crystal  space group  functional  remark  bulk over shear modulus  longitudinal sound speed [km/s]  transverse sound speed [km/s]  mean sound speed [km/s]  Debye temperature [K]  minimum lattice thermal conductivity [W/(m K)]
C₁₂H₁₃N₃S  P1̄  r2SCAN+rVV10  -  3.18  3.51  1.65  1.86  262  0.85
C₄OZr₅  Immm  DFT (r2SCAN)  metallic, and in good metals electrons carry most of the heat  1.35  8.17  4.98  5.50  698  1.8
NiP₈W  P3̄1c  DFT (r2SCAN)  metallic, and in good metals electrons carry most of the heat  1.32  7.46  4.58  5.06  614  1.5
Ag₃NO₃Se  R3c  DFT (r2SCAN)  -  5.14  3.26  1.28  1.45  176  0.53